Computed values

Ta2Se [No. 129] was studied in optB86b-vdW, where its unit cell volume equals 113.2 Å³ and its number of atoms in the cell equals 6.
Nb8Ni2SiSb [No. 89] was studied in r²SCAN, where its volume of the unit cell equals 201.5 Å³ and its number of formula units Z equals 1.
ZrRhGa [P-62m] was studied in r2SCAN+SOC, where its volume of the conventional unit cell (Z = 3) equals 151.8 Å³ and its volume per atom equals 16.87 Å³.
Within vdW-DF-cx, Cs2HgSn3Se8 [No. 19] is found to have a volume of the unit cell (Z = 4) of 1827 Å³.
Zr3SeCl7 [No. 156] was studied in r2SCAN+rVV10, where its volume of the unit cell (11 atoms) equals 280.2 Å³.
La2GaTe [No. 166] was studied in HSE, where its volume of the unit cell (hexagonal axes, Z = 3) equals 391.5 Å³ and its volume per atom equals 32.63 Å³.
Within MACE-MPA-0 (machine-learned potential), KBiZr2O6 [No. 12] is found to have a unit cell volume of 378.5 Å³ and a number of atoms in the cell of 20.
Within r2SCAN+rVV10, C14H12CuN4O4 [No. 14] is found to have a volume of the unit cell (Z = 2) of 662.9 Å³.
Within MS-B86bl, IrRh [No. 141] is found to have a unit cell volume of 110.2 Å³, a number of formula units Z of 4 and a volume per atom of 13.77 Å³.
TaCo6Al5 [Cmmm] was studied in GGA-PBEsol, where its conventional cell volume equals 283.2 Å³, its number of formula units Z equals 2 and its volume per atom equals 11.80 Å³.
Fe5PtCoNi3 [P4mm] was studied in GGA-PBEsol, where its cell volume V (Z = 1) equals 113.8 Å³ and its volume per atom equals 11.38 Å³.
Pb2HgO2I2 [No. 12] was studied in r²SCAN, where its unit-cell volume (14 atoms) equals 373.8 Å³ and its volume per atom equals 26.70 Å³.
Hg2Cd2SeTe3 [P3m1] was studied in LAK, where its cell volume equals 289.5 Å³, its number of formula units Z equals 1 and its volume per atom equals 36.18 Å³.
Within GGA-PBE, NiAuMg2 [No. 123] is found to have a cell volume V of 64.47 Å³ and a number of formula units Z of 1.
Within GGA-PBEsol, TiTaRu2 [No. 123] is found to have a cell volume V of 59.19 Å³, a number of atoms in the cell of 4 and a volume per atom of 14.80 Å³.
WTi3O8 [No. 71] was studied in GGA-PBEsol (remark: doubtful), where its volume of the conventional unit cell equals 255.1 Å³ and its number of formula units Z equals 2.
NaAgInBr6 [P312] was studied in r2SCAN+rVV10, where its cell volume equals 260.5 Å³, its number of formula units Z equals 1 and its volume per atom equals 28.94 Å³.
CdSe2O5 [No. 15] was studied in r²SCAN, where its unit cell volume (Z = 4) equals 486.4 Å³.
KPb2 [No. 74] was studied in GGA-PBEsol, where its unit cell volume equals 421.1 Å³ and its number of atoms in the cell equals 12.
Within SevenNet-0 (machine-learned potential), In5Ga3 [C2/m] (remark: doubtful) is found to have a unit-cell volume of 398.0 Å³ and a number of formula units Z of 2.
Within r2SCAN+U, Ba3Ni2O4(PO4)2 [No. 166] is found to have a volume of the conventional unit cell (hexagonal axes, Z = 6) of 1587 Å³ and a volume per atom of 13.92 Å³.
Mo3ZrS7Te [No. 6] was studied in r2SCAN+D3(BJ), where its conventional cell volume equals 237.1 Å³, its number of atoms in the cell equals 12 and its volume per atom equals 19.76 Å³.
Within LDA, CaNi2Si [No. 194] is found to have a cell volume (8 atoms) of 126.6 Å³.
Within r²SCAN, In2GeS [No. 122] is found to have a volume of the conventional unit cell (Z = 4) of 444.6 Å³ and a volume per atom of 27.79 Å³.